First-principles data

HfSe4Zr (space group #115) / PET-MAD-S 1.6+D3(BJ) (machine-learned potential) / unit cell volume: 143.2 Å³ / number of formula units Z: 1
ThCr2Si2-type Pd2Sb2Sr / r²SCAN / cell volume (10 atoms): 237.9 Å³
tetradymite-type Sb2SeTe2 (space group #166) / r²SCAN+rVV10 / unit cell volume (hexagonal axes): 465.8 Å³ / number of formula units Z: 3 / volume per atom: 31.05 Å³
Al3CuPt4 (space group #156) / PBEsol / unit cell volume (8 atoms): 115.7 Å³
AsF6Rb (space group #148) / r²SCAN / unit-cell volume (hexagonal axes, Z = 3): 362.4 Å³
BS3Y4 (space group #65) / r²SCAN+rVV10 / conventional cell volume: 332.2 Å³ / number of atoms in the cell: 16
CsPbVS4 (space group I222) / PBE / volume of the conventional unit cell (14 atoms): 525.0 Å³ / volume per atom: 37.50 Å³
B4Ir4LiRb (space group #123) / PBE / unit cell volume: 155.2 Å³ / number of formula units Z: 1
CaGa2In2 (space group #139) / PET-OMat-S (machine-learned potential) / unit cell volume: 248.2 Å³ / number of formula units Z: 2
rock-salt MgSe / PET-OMAD-S (machine-learned potential) / volume of the conventional unit cell (Z = 4): 161.6 Å³
FePd4Pt4 (space group #139) / PBEsol / cell volume: 260.3 Å³ / number of formula units Z: 2
FeRh3Al4 (space group Im-3m) / r²SCAN / unit cell volume: 204.6 Å³ / number of formula units Z: 2
I2Zn (space group #72) / HSE06+D3 / unit cell volume (12 atoms): 430.0 Å³
B33 NiZr / PBEsol / unit-cell volume: 129.2 Å³ / number of formula units Z: 4 / volume per atom: 16.15 Å³
BaGa2Sn3 (space group #191) / r²SCAN / unit-cell volume: 169.8 Å³ / number of formula units Z: 1
B4HfTi2 (space group #71) / r²SCAN / unit-cell volume (14 atoms): 144.5 Å³